Calculated properties

When tetragonal IrMg2Ge2 in P4/mbm is calculated with r2SCAN, the Ir 5d partial density of states at the Fermi level per eV per Ir atom is 0.28, the Ge 4s partial density of states at the Fermi level per eV per Ge atom is 0.004 and the Ge 4p partial density of states at the Fermi level per eV per Ge atom is 0.16.
We ran r2SCAN on orthorhombic ZnNi8Si2 in Immm and found that its Ni 3d partial density of states at the Fermi level per eV per Ni atom is 0.62, its Zn 3d partial density of states at the Fermi level per eV per Zn atom is 0.014 and its Si 3p partial density of states at the Fermi level per eV per Si atom is 0.21.
When Rh2CuZn8 in Immm is calculated with r2SCAN, the Rh 4d partial density of states at the Fermi level per eV per Rh atom is 0.46, the Cu 3d partial density of states at the Fermi level per eV per Cu atom is 0.063 and the Zn 3d partial density of states at the Fermi level per eV per Zn atom is 0.009.
When Ti2Pd2Au2InAl in P-4m2 is calculated with r2SCAN, the Ti 3d partial density of states at the Fermi level per eV per Ti atom is 1.28, the Pd 4d partial density of states at the Fermi level per eV per Pd atom is 0.23, the Au 5d partial density of states at the Fermi level per eV per Au atom is 0.13, the In 5s partial density of states at the Fermi level per eV per In atom is 0.018, the In 5p partial density of states at the Fermi level per eV per In atom is 0.23 and the Al 3p partial density of states at the Fermi level per eV per Al atom is 0.31.